{"compound": "Sr5In", "space_group": "Cmmm", "method": "r2SCAN", "energy above hull [meV/atom]": 93, "cohesive energy [eV/atom]": 2.03, "states at Fermi level [per eV per atom]": 0.49, "unenhanced Sommerfeld coefficient [mJ/(mol K²)]": 6.96, "density [g/cm³]": 3.38}
{"compound": "ZrCoNiSn", "space_group": "F-43m, No. 216", "method": "r2SCAN", "energy above hull [meV/atom]": 165, "cohesive energy [eV/atom]": 4.98, "states at Fermi level [per eV per atom]": 0.41, "unenhanced Sommerfeld coefficient [mJ/(mol K²)]": 3.88, "density [g/cm³]": 8.75, "formation energy with spin-orbit coupling [eV/atom]": -0.400}
{"compound": "Ba2NH", "space_group": "R-3m, No. 166", "method": "r2SCAN", "isochoric heat capacity (50 K) [J/(mol K)]": 35.2, "isochoric heat capacity (100 K) [J/(mol K)]": 56.0, "isochoric heat capacity (200 K) [J/(mol K)]": 75.2, "isochoric heat capacity (298 K) [J/(mol K)]": 85.2, "isochoric heat capacity (600 K) [J/(mol K)]": 95.2, "isochoric heat capacity (1000 K) [J/(mol K)]": 98.0}
{"compound": "Zr6GaSn2", "space_group": "P-62m", "method": "r2SCAN", "energy above hull [meV/atom]": 0.0, "cohesive energy [eV/atom]": 5.40, "states at Fermi level [per eV per atom]": 0.69, "unenhanced Sommerfeld coefficient [mJ/(mol K²)]": 14.67, "density [g/cm³]": 7.08, "formation energy with spin-orbit coupling [eV/atom]": -0.569}
{"compound": "Mn2AlB2 MAB phase", "space_group": "Cmmm, No. 65", "system": "-1.2% (100) biaxial strain", "method": "PBEsol+DMFT", "electronic heat capacity coefficient γ [mJ/(mol K²)]": 14.470}
{"compound": "HfAl4C4", "space_group": "P-3m1", "method": "r2SCAN", "isochoric heat capacity (50 K) [J/(mol K)]": 12.6, "isochoric heat capacity (100 K) [J/(mol K)]": 46.8, "isochoric heat capacity (200 K) [J/(mol K)]": 110.7, "isochoric heat capacity (298 K) [J/(mol K)]": 152.1, "isochoric heat capacity (600 K) [J/(mol K)]": 200.7, "isochoric heat capacity (1000 K) [J/(mol K)]": 215.1}
{"compound": "Sn3Se4", "space_group": "R-3m, No. 166", "method": "r2SCAN+rVV10", "isochoric heat capacity (50 K) [J/(mol K)]": 85.4, "isochoric heat capacity (100 K) [J/(mol K)]": 140.7, "isochoric heat capacity (200 K) [J/(mol K)]": 164.5, "isochoric heat capacity (298 K) [J/(mol K)]": 170.1, "isochoric heat capacity (600 K) [J/(mol K)]": 173.6, "isochoric heat capacity (1000 K) [J/(mol K)]": 174.3}
{"compound": "C8H8N2Na2O14U", "space_group": "P-1, No. 2", "method": "r2SCAN+U", "vibrational entropy (50 K) [J/(mol K)]": 49, "vibrational entropy (100 K) [J/(mol K)]": 158, "vibrational entropy (200 K) [J/(mol K)]": 368, "vibrational entropy (298 K) [J/(mol K)]": 539, "vibrational entropy (600 K) [J/(mol K)]": 934, "vibrational entropy (1000 K) [J/(mol K)]": 1292}
{"compound": "Cs3GaSe3", "space_group": "P2_1/c, No. 14", "method": "r2SCAN+rVV10", "isochoric heat capacity (50 K) [J/(mol K)]": 103.6, "isochoric heat capacity (100 K) [J/(mol K)]": 143.5, "isochoric heat capacity (200 K) [J/(mol K)]": 164.5, "isochoric heat capacity (298 K) [J/(mol K)]": 170.1, "isochoric heat capacity (600 K) [J/(mol K)]": 173.6, "isochoric heat capacity (1000 K) [J/(mol K)]": 174.3}
{"compound": "WFe2Ir", "space_group": "I-4m2, No. 119", "method": "r2SCAN", "energy above hull [meV/atom]": 152, "cohesive energy [eV/atom]": 6.12, "states at Fermi level [per eV per atom]": 0.72, "unenhanced Sommerfeld coefficient [mJ/(mol K²)]": 6.76, "density [g/cm³]": 15.17, "formation energy with spin-orbit coupling [eV/atom]": -0.010}
{"compound": "MgRh2Ga", "space_group": "Fm-3m, No. 225", "method": "r2SCAN", "energy above hull [meV/atom]": 0.0, "cohesive energy [eV/atom]": 4.59, "states at Fermi level [per eV per atom]": 0.28, "unenhanced Sommerfeld coefficient [mJ/(mol K²)]": 2.60, "density [g/cm³]": 8.97}
{"compound": "Ti6NiCu", "space_group": "I4/mmm, No. 139", "method": "r2SCAN", "energy above hull [meV/atom]": 45, "cohesive energy [eV/atom]": 4.69, "states at Fermi level [per eV per atom]": 0.78, "unenhanced Sommerfeld coefficient [mJ/(mol K²)]": 14.64, "density [g/cm³]": 5.50}
{"compound": "YAuSnS3", "space_group": "Pnma, No. 62", "method": "r2SCAN", "vibrational entropy (50 K) [J/(mol K)]": 36.6, "vibrational entropy (100 K) [J/(mol K)]": 87.6, "vibrational entropy (200 K) [J/(mol K)]": 165.6, "vibrational entropy (298 K) [J/(mol K)]": 219.6, "vibrational entropy (600 K) [J/(mol K)]": 320.4, "vibrational entropy (1000 K) [J/(mol K)]": 396.0}
{"compound": "Cu6Zn2Si", "space_group": "C2/m", "method": "r2SCAN", "energy above hull [meV/atom]": 31, "cohesive energy [eV/atom]": 3.50, "states at Fermi level [per eV per atom]": 0.25, "unenhanced Sommerfeld coefficient [mJ/(mol K²)]": 5.22, "density [g/cm³]": 8.32}
{"compound": "Ag2B2Se3S", "space_group": "C2", "method": "r2SCAN", "isochoric heat capacity (50 K) [J/(mol K)]": 58.4, "isochoric heat capacity (100 K) [J/(mol K)]": 104.0, "isochoric heat capacity (200 K) [J/(mol K)]": 148.8, "isochoric heat capacity (298 K) [J/(mol K)]": 170.4, "isochoric heat capacity (600 K) [J/(mol K)]": 190.4, "isochoric heat capacity (1000 K) [J/(mol K)]": 196.0}
{"compound": "La4MgPd15", "space_group": "P4/mmm", "method": "r2SCAN", "energy above hull [meV/atom]": 12, "cohesive energy [eV/atom]": 4.69, "states at Fermi level [per eV per atom]": 0.45, "unenhanced Sommerfeld coefficient [mJ/(mol K²)]": 21.4, "density [g/cm³]": 10.09}